C14H18Cl2N2Pt (space group P21/c) by r²SCAN+rVV10 → formation enthalpy -0.16 eV/atom
Ba2AgMg4Al3 (space group P-4m2) by BEEF-vdW → formation enthalpy -0.10 eV/atom
Rh2In2Sn (space group P-3m1) by r²SCAN+SOC → formation enthalpy -0.48 eV/atom
RbLiSnS2 (space group C2/m) by r²SCAN+rVV10 → formation enthalpy -1.10 eV/atom
Ir2S3 (space group Pbcn) by PET-OMat (a learned potential that was trained on PBE), at its own relaxed structure and not DFT's → formation enthalpy -0.35 eV/atom; vs experiment: formation enthalpy -56 kcal/mol (298 K)
Hf3Zr3CoGa2 (space group P-62m) by r2SCAN → formation enthalpy -0.42 eV/atom
SrS3 (space group Aea2) by HSE06 (remark: doubtful: it includes the strain energy of another functional's geometry) → formation enthalpy -1.11 eV/atom
Na3Ba3AsP2 (space group P-62m) by r²SCAN+rVV10 → formation enthalpy -1.02 eV/atom
Ba3FeTc2O9 (space group P-3m1) by r²SCAN+U → formation enthalpy -2.46 eV/atom
ScCuSe2 (space group C2/m) by MS1 (remark: doubtful: it includes the strain energy of another functional's geometry) → formation enthalpy -1.16 eV/atom
Ba2AcNpS6 (space group P21/c) by r²SCAN+rVV10 → formation enthalpy -2.14 eV/atom
Y6Cu11O24 (space group P-1) by r²SCAN+U → formation enthalpy -1.89 eV/atom
RbKTcF6 (space group P-31c) by r2SCAN → formation enthalpy -2.82 eV/atom
Na2MgSiS4 (space group I-42m) by HSE06 → formation enthalpy -1.18 eV/atom
YFe5Ga7 (space group Imm2) by r2SCAN → formation enthalpy -0.27 eV/atom
AgInZrTe4 (space group Cm) by r²SCAN+rVV10 → formation enthalpy -0.60 eV/atom
tetragonal SrZrO3 (space group I4/mcm) by r2SCAN → formation enthalpy -3.58 eV/atom; vs experiment: SrZrO3 (Pnma): formation enthalpy -1767.3 kJ/mol (298 K)
V3O6(AsO4) (space group P-4m2) by r²SCAN+U → formation enthalpy -2.04 eV/atom
CoGaGe2 (space group I4/mmm) by r2SCAN → formation enthalpy 0.16 eV/atom
C10H11Cl2N3Pd (space group P-1) by r²SCAN+rVV10 → formation enthalpy -0.13 eV/atom
Sr2Ir2In3 (space group C2/m) by r2SCAN → formation enthalpy -0.48 eV/atom
La2Co2SnSi (space group P4mm) by r²SCAN+rVV10 → formation enthalpy -0.53 eV/atom
SnS3 (space group P21/m) by r²SCAN+rVV10 → formation enthalpy -0.33 eV/atom
Sr3Pb2Nb4O15 (space group P3m1) by HSE06 → formation enthalpy -2.70 eV/atom